{"compound": "monoclinic Cu2GeS3", "space_group": "Cc", "system": "interstitial Cd", "method": "r2SCAN, against HSE06's band edges", "position of the defect's donor level below E_CBM [eV]": 0.73, "ionisation energy of the defect's deepest level with respect to the closer band edge [eV]": 0.47}
{"compound": "alpha-strontium metagermanate", "system": "Fe at an interstitial site (Fe(i))", "method": "r2SCAN, against HSE06's band edges", "position of the defect's donor level below E_CBM [eV]": 0.78, "EA − EV [eV]": 4.50, "ionisation energy of the defect's deepest level with respect to the closer band edge [eV]": 1.92}
{"compound": "YAl15N16", "space_group": "Pmm2", "system": "Be on Al's site", "method": "r2SCAN, against HSE06's band edges", "position of the defect's donor level below E_CBM [eV]": 2.32, "EA − EV [eV]": 1.58, "ionisation energy of the defect's deepest level with respect to the closer band edge [eV]": 1.58}
{"compound": "Cd2GeSiP4", "space_group": "I-4, #82", "system": "S at an interstitial site (S(i))", "method": "r2SCAN, against HSE06's band edges", "position of the defect's donor level below E_CBM [eV]": 1.81, "ionisation energy of the defect's deepest level with respect to the closer band edge [eV]": 0.28}